Ruddlesden-Popper Ba2SnO4 [I4/mmm], O 1s core level / HSE06 / binding energy from the valence band top: 526.15 eV
Ba4HfTi3O12 [I4mm, tetragonal], O 1s core level / HSE06 / binding energy from the valence band top: 526.31 eV
Ag3TaS4 [P-43m, cubic], S 2p3/2 core level / HSE06 / binding energy from the valence band top: 160.90 eV
calcite-type iron(III) borate, B 1s core level / r2SCAN+U / binding energy from the valence band top: 189.18 eV
La2ZnO4 [C2/m, monoclinic], Zn 2p core level, reference: zinc, in space group 194 / r2SCAN / binding energy from the valence band top: 1020.30 eV / binding energy shift: -1.50 eV / initial state part of the shift: -3.28 eV / screening part of the shift: 1.79 eV
stannite Cu2HgGeS4, Hg 4f core level, reference: mercury, in space group 166 / r2SCAN / binding energy from the valence band top: 100.16 eV / binding energy shift: 0.26 eV / initial state part of the shift: -0.24 eV / screening part of the shift: 0.50 eV